Calculated properties

We ran r²SCAN on Rb₂Ni₂PdS₄ (Fmmm) and found that its unit-cell volume is 833.4 Å³ and its number of formula units Z is 4.

We ran r²SCAN on SrY3Mg4 (P4/mmm) and found that its unit-cell volume (Z = 1) is 237.4 Å³.

We ran r2SCAN+rVV10 on Hg2AlBr2Cl3 (P21) and found that its unit cell volume is 464.2 Å³, its number of formula units Z is 2 and its volume per atom is 29.01 Å³.

We ran r²SCAN on Ti2Pd3 (Cmcm) and found that its cell volume V (20 atoms) is 308.1 Å³.